| Compound | Method | Remark | Result |
|---|---|---|---|
| garnet-type Sr3Sc2Ge3O12 | r2SCAN | - | energy above hull (E_hull) 0.0 meV/atom; atomization energy per atom 5.86 eV/atom; calculated density 4.82 g/cm³ |
| amorphous Si51Al49 oxynitride with 12% N | r2SCAN+rVV10 | a learned potential made the glass | Cahill–Pohl κ_min at 300 K 1.3 W m⁻¹ K⁻¹; Cahill–Pohl κ_min(T → ∞) 1.6 W m⁻¹ K⁻¹; speed of sound (longitudinal) 7.17 km/s; shear-wave velocity VS 4.08 km/s |